Simulation summary

## La4Rh7Tl6 in Im-3m
DFT-r2SCAN results
volume of the conventional unit cell: 740.5 Å³
number of formula units Z: 2

## Ti-In-Sn compound Ti$_{6}$InSn in Pmm2, orthorhombic
DFT-PBEsol results
volume of the conventional unit cell (Z = 1): 139.3 Å³
volume per atom: 17.41 Å³

## lithium palladium boride Li$_{2}$Pd$_{3}$B in P4$_{3}$32, cubic
rVV10 results
volume of the conventional unit cell: 322.6 Å³
number of formula units Z: 4
volume per atom: 13.44 Å³

## tin aluminum carbide SnAl$_{2}$C$_{2}$ in P$\bar{3}$m1, trigonal
SevenNet-l3i5 (machine-learned potential) results
volume of the conventional unit cell: 67.74 Å³
number of atoms in the cell: 5

## ordered CdS$_{0.6}$Te$_{0.4}$ in R3m, rhombohedral
PET-MAD-S 1.6 (machine-learned potential) results
volume of the conventional unit cell (hexagonal axes, 30 atoms): 868.4 Å³

## MgAl$_{2}$CS$_{2}$ in P$\bar{3}$m1, trigonal
r²SCAN+rVV10 results
volume of the conventional unit cell (Z = 1): 93.36 Å³
volume per atom: 15.56 Å³

## Mg4SSeTe2 in R3m
PET-OMat-S (machine-learned potential) results
volume of the conventional unit cell (hexagonal axes): 708.2 Å³
number of atoms in the cell: 24
volume per atom: 29.51 Å³

## In$_{3}$Ga$_{2}$P$_{4}$Sb in R3m, rhombohedral
DFT-PBEsol results
volume of the conventional unit cell (hexagonal axes): 746.3 Å³
number of formula units Z: 3

## Ir-Ni-Cu compound IrNi$_{2}$Cu in Pmmm, orthorhombic
PW91 results
volume of the conventional unit cell: 48.54 Å³
number of formula units Z: 1
volume per atom: 12.14 Å³

## LiV$_{3}$O(PO$_{4}$)$_{3}$ in P2$_{1}$/m, monoclinic
r²SCAN+U results
volume of the conventional unit cell (Z = 2): 478.0 Å³
volume per atom: 11.95 Å³

## CsCdCoH6 in P312
DFT-r2SCAN results
volume of the conventional unit cell: 123.7 Å³
number of formula units Z: 1

## potassium mercury tin sulfide K$_{2}$Hg$_{3}$Sn$_{2}$S$_{8}$ in Aea2, orthorhombic
MS2 results
volume of the conventional unit cell: 1701 Å³
number of atoms in the cell: 60

## L12 MnPt3 in Pm-3m
DFT-PBE results
volume of the conventional unit cell (4 atoms): 60.48 Å³
volume per atom: 15.12 Å³

## holmium rhodium carbide HoRh$_{3}$C in Pm$\bar{3}$m, cubic
DFT-r2SCAN results
volume of the conventional unit cell (Z = 1): 70.85 Å³

## NdSiC$_{6}$ in P6/mmm, hexagonal
r²SCAN+D4 results
volume of the conventional unit cell (Z = 2): 189.4 Å³

## Ni-Ag-Cu-Sn compound Ni$_{2}$AgCuSn$_{4}$ in P$\bar{3}$m1, trigonal
DFT-r2SCAN results
volume of the conventional unit cell (8 atoms): 149.8 Å³

## Ti-Ta-Nb compound TiTa$_{2}$Nb$_{3}$ in P4/mmm, tetragonal
DFT-r2SCAN results
volume of the conventional unit cell: 107.1 Å³
number of atoms in the cell: 6

## Rh3Bi2 in R-3m
DFT-r2SCAN results
volume of the conventional unit cell (hexagonal axes): 584.4 Å³
number of atoms in the cell: 30

## Hg$_{2}$CdSe$_{2}$S in Cm, monoclinic
r²SCAN+rVV10 results
volume of the conventional unit cell (12 atoms): 331.4 Å³

## scandium oxide ScO$_{2}$ in Fm$\bar{3}$m, cubic
DFT-HSE06 results
volume of the conventional unit cell: 128.8 Å³
number of atoms in the cell: 12

## IrCo3 in C2/m
vdW-DF-C09 results
volume of the conventional unit cell (Z = 2): 91.12 Å³
volume per atom: 11.39 Å³

## face-centered cubic Co
DFT-PBE results
volume of the conventional unit cell: 43.91 Å³
number of atoms in the cell: 4

## La-Y-Ni compound La$_{2}$YNi$_{2}$ in P4/mbm, tetragonal
DFT-r2SCAN results
volume of the conventional unit cell: 239.9 Å³
number of atoms in the cell: 10

## beta-InSe in P63/mmc
PBEsol+D3 results
volume of the conventional unit cell: 232.4 Å³
number of atoms in the cell: 8

## Cd$_{4}$Bi$_{3}$SbO$_{14}$ in C2/m, monoclinic
SevenNet-l3i5 (machine-learned potential) results
volume of the conventional unit cell (Z = 2): 622.3 Å³
volume per atom: 14.14 Å³

## indium gallium aluminum nitride InGa$_{2}$Al$_{3}$N$_{6}$ in P3m1, trigonal
MACE-MPA-0 (machine-learned potential) results
volume of the conventional unit cell (12 atoms): 141.9 Å³
volume per atom: 11.82 Å³

## Ag2Ni5 in I4/mmm
DFT-HSE06 results
remark: doubtful: the cell isn't fully relaxed
volume of the conventional unit cell (14 atoms): 181.4 Å³
volume per atom: 12.95 Å³

## CsVOF$_{4}$ in P4, tetragonal
r²SCAN+rVV10 results
volume of the conventional unit cell (Z = 1): 123.6 Å³

## In$_{5}$GaP$_{5}$As in Pmm2, orthorhombic
GFN1-xTB (tight binding) results
volume of the conventional unit cell (Z = 1): 310.7 Å³
volume per atom: 25.89 Å³

## ordered Ta$_{0.75}$Nb$_{0.25}$N in P3m1, trigonal
DFT-r2SCAN results
volume of the conventional unit cell (8 atoms): 104.3 Å³
volume per atom: 13.03 Å³

## cadmium iron nickel oxide Cd$_{2}$FeNi$_{3}$O$_{8}$ in R$\bar{3}$m, rhombohedral
PBE+U results
volume of the conventional unit cell (hexagonal axes, Z = 3): 494.8 Å³
volume per atom: 11.78 Å³

## La$_{2}$GeTe$_{4}$ in P2$_{1}$/m, monoclinic
r²SCAN+rVV10 results
volume of the conventional unit cell: 463.4 Å³
number of formula units Z: 2